RbSmCdSe3 (Cmcm)
functional: r²SCAN+rVV10
electron DOS effective mass: 0.33 m_e
effective conduction band density of states (300 K): 4.7e+18 per cm³
spacing of the two lowest CBs: 0.26 eV
mh*: 0.98 m_e
mh* (DOS): 1.4 m_e
300 K effective density of valence-band states NV: 4e+19 per cm³

NaEuPS4 (P2_1/m)
functional: r2SCAN
electron DOS effective mass: 1.3 m_e
effective conduction band density of states (300 K): 3.5e+19 per cm³
spacing of the two lowest conduction bands in the spin channel of the CBM: 0.40 eV
energy separation to the opposite-spin conduction band minimum: 0.00 eV
mh* (DOS): 20 m_e
300 K effective density of valence-band states NV: 2.2e+21 per cm³

Rb3Nb6SBr17 (C2/c)
functional: r²SCAN+rVV10
electron DOS effective mass: 6.5 m_e
effective conduction band density of states (300 K): 4.2e+20 per cm³
spacing of the two lowest CBs: 0.00 eV
mh*: 1.7 m_e
mh* (DOS): 3.1 m_e
300 K effective density of valence-band states NV: 1.4e+20 per cm³

Ag3CuS2 (P1)
functional: r2SCAN
electron DOS effective mass: 0.34 m_e
effective conduction band density of states (300 K): 5e+18 per cm³
spacing of the two lowest CBs: 0.32 eV
mh*: 0.64 m_e
mh* (DOS): 0.79 m_e
300 K effective density of valence-band states NV: 1.8e+19 per cm³

Mg3Ga2Se6 (R3)
functional: r²SCAN+rVV10
electron DOS effective mass: 0.26 m_e
effective conduction band density of states (300 K): 3.3e+18 per cm³
spacing of the two lowest CBs: 1.42 eV
mh*: 1.5 m_e
mh* (DOS): 4.5 m_e
300 K effective density of valence-band states NV: 2.4e+20 per cm³

Tl2NdTbS4 (P2/m)
functional: r²SCAN+rVV10
electron DOS effective mass: 1.5 m_e
effective conduction band density of states (300 K): 4.4e+19 per cm³
spacing of the two lowest CBs: 0.07 eV
mh*: 0.36 m_e
mh* (DOS): 0.38 m_e
300 K effective density of valence-band states NV: 5.9e+18 per cm³

Zr2ON2 (Cm)
functional: r2SCAN
electron DOS effective mass: 1.8 m_e
effective conduction band density of states (300 K): 6.1e+19 per cm³
spacing of the two lowest CBs: 0.46 eV
mh*: 1.7 m_e
mh* (DOS): 2.0 m_e
300 K effective density of valence-band states NV: 6.9e+19 per cm³

CsKB8O12F2 (P321)
functional: r2SCAN
electron DOS effective mass: 0.55 m_e
effective conduction band density of states (300 K): 1e+19 per cm³
spacing of the two lowest CBs: 1.08 eV
mh*: 11 m_e
mh* (DOS): 22 m_e
300 K effective density of valence-band states NV: 2.5e+21 per cm³